Simulation summary

At the HSE12s level, a (1 0 1)-oriented SrCa4Mg surface (space group P4/mmm) (d_slab = 11.6 Å) shows a density of states within about 0.2 eV of the Fermi level of 1.011 states/eV per atom.
According to optB86b-vdW, TaC (space group P-62m) has a density of states within about 0.2 eV of the Fermi level of 0.625 states/eV per atom.
According to PBEsol+D3, CaMg2Ag2 (space group I4/mmm) ((100) in-plane biaxial strain of +1%) has a density of states within about 0.2 eV of the Fermi level of 0.495 states/eV per atom.
According to HSE06, a (0 0 1)-oriented Ti2As surface (space group Pnma) (d_slab = 4.1 Å) has a density of states within about 0.2 eV of the Fermi level of 0.729 states/eV per atom.
According to SG4, A15 Nb3Ge (space group Pm-3n) ((111) in-plane biaxial strain of -1.5%) (remark: doubtful: the cells may differ in a second way, such as a distortion that only some of them made, so their differences needn't come from the stated change) has a density of states within about 0.2 eV of the Fermi level of 1.291 states/eV per atom.
According to WC, a (1 0 0)-oriented NbMo surface (space group P4/nmm) (d_slab = 4.5 Å) has a density of states within about 0.2 eV of the Fermi level of 1.099 states/eV per atom.
According to r²SCAN+SOC, WMoRu5Rh (space group Amm2) has a density of states within about 0.2 eV of the Fermi level of 0.797 states/eV per atom.
According to vdW-DF-cx, Mg4Pt3Cd (space group P4/mmm) has a density of states within about 0.2 eV of the Fermi level of 0.317 states/eV per atom.
According to HSE06, δ′-NbN (space group P63/mmc) (+0.75% uniaxial strain along [1-100]) has a density of states within about 0.2 eV of the Fermi level of 0.130 states/eV per atom, an energy relative to the unstrained cell of 1.073 meV/atom and a uniaxial stress, positive in tension of 4.364 GPa.
At the r2SCAN level, SnGeSi (space group P-3m1) shows a density of states within about 0.2 eV of the Fermi level of 0.175 states/eV per atom.
At the LDA level, TiPtS3Se (space group P3m1) ((0001) in-plane biaxial strain of +0.8%) shows a density of states within about 0.2 eV of the Fermi level of 0.339 states/eV per atom, an energy relative to the unstrained cell of 1.213 meV/atom and a mean in-plane stress, positive in tension of 1.391 GPa.
At the rVV10 level, TaTiNb4Si4 (space group P4/m) ((001) in-plane biaxial strain of +0.5%) shows a density of states within about 0.2 eV of the Fermi level of 0.563 states/eV per atom.
At the rVV10 level, Hf2TaSe4Te2 (space group P3m1) (uniaxial strain ε = -1% along [1-100]) shows a density of states within about 0.2 eV of the Fermi level of 0.404 states/eV per atom, an energy relative to the unstrained cell of 0.611 meV/atom and a uniaxial stress, positive in tension of -0.781 GPa.
At the mTASK level, CaMg5La2 (space group I4/mmm) shows a density of states within about 0.2 eV of the Fermi level of 0.446 states/eV per atom.
According to AM05, W2MoCo3 (space group Pmm2) has a density of states within about 0.2 eV of the Fermi level of 1.167 states/eV per atom.
According to rev-vdW-DF2, TiZr2Se3Te3 (space group P3m1) has a density of states within about 0.2 eV of the Fermi level of 0.433 states/eV per atom.